Formula & Space group & Case & Method & Result \\
\hline
tetragonal TiMo$_8$ & #139 & - & HSE & formation enthalpy -0.08 eV/atom \\
monoclinic Ni$_3$Cu$_4$ (100) & #12 & 16.1 Å film & r²SCAN & E$_{vac}$ − E$_F$ 4.39 eV \\